DFT results

HSE06 predicts that CsIn2PuI6 [P1, No. 1] has a calculated band-gap energy of 1.9 eV.
r2SCAN+rVV10 predicts that Rb2SbBrCl6 [P-1] has a calculated band-gap energy of 0.9 eV.
HSE06 gives CsGeB3O7 [Pna2_1, No. 33] a calculated band-gap energy of 6.6 eV. When it is measured, the band gap is 5.76 eV.
r2SCAN+D3(BJ) gives Hf2ZrO [Cc, No. 9] (-0.5% biaxial strain in the (001) plane) a calculated band-gap energy of 0.0 eV.
vdW-DF-cx gives Rb2La2SSe3 [P3m1, No. 156] a calculated band-gap energy of 2.2 eV.
HSE06 gives Ge19P4Br4 [P-43n] a calculated band-gap energy of 2.3 eV.
HSE06 gives AuNb4Te8 [R-3m, No. 166] a calculated band-gap energy of 0.0 eV.
LDA gives SnO2 [C2/m] a calculated band-gap energy of 1.8 eV. In experiments on SnO2 (P42/mnm), the band gap is 3.47 eV (298 K).
PBEsol predicts that In4NPSb2 [I-4, No. 82] has a calculated band-gap energy of 0.0 eV.
r²SCAN predicts that HfSnN2 [R3m, No. 160] has a calculated band-gap energy of 1.1 eV.
HSE06 gives Ba2CeNbO6 [C2/m, No. 12] a calculated band-gap energy of 2.0 eV.
HSE06 gives AgIrVO6 [P-31c, No. 163] a calculated band-gap energy of 0.4 eV.